Calculated properties

| formula | space group | system | method | remark | result | measured |
|---|---|---|---|---|---|---|
| Al1 C1 Hf2 | R-3m, No. 166 | - | GGA-PBEsol | - | softest optical mode frequency at q = 0 (negative if unstable) 134.3 cm-1; phonon-limited in-plane resistivity ρab at 300 K 11.91 uOhm cm; 300 K lattice-scattering resistivity along c 54.26 uOhm cm; EPC constant λ 0.248; electron mean free path at 300 K 11.96 nm | - |
| Ca2La2Co | P4/mmm | - | r²SCAN | - | magnetization M 0.00 μB per atom | - |
| tetragonal GeO2 (100) covered by orthorhombic PtSi (011) | - | - | r2SCAN+rVV10 with HSE06 band edges | this method failed a lab check: a barrier's change between two metals on one substrate | Schottky barrier to the conduction band 0.31 eV; Schottky barrier to the valence band 3.44 eV | - |
| Mg2 Sb2 Zn1 | P3m1, No. 156 | - | r²SCAN | - | total (electronic + ionic) dielectric constant 33.8 | - |
| As2 Mg1 O7 V1 | P2_1/c, No. 14 | - | r2SCAN+U | - | magnetization M 0.09 μB per atom | - |
| Na2Rh2TiO6 | C2/m | - | r²SCAN | - | conduction-band effective mass along b 2.2 m_0; electron m* (∥ a) 2.8 m_0; effective electron mass along c* 14 m_0 | - |
| thenardite (disodium sulfate) | - | - | r2SCAN+D3 | - | total (electronic + ionic) dielectric constant 5.1 | static permittivity 7.9 (298 K) |
| Al1 Cu1 In4 Se8 | P-42m, No. 111 | at 300 kelvin | r2SCAN+rVV10 | - | cutoff frequency for 50% of the phonon heat transport in 100 nm grains 37 cm-1; cutoff frequency for 90% of the phonon heat transport in 100 nm grains 68 cm-1 | - |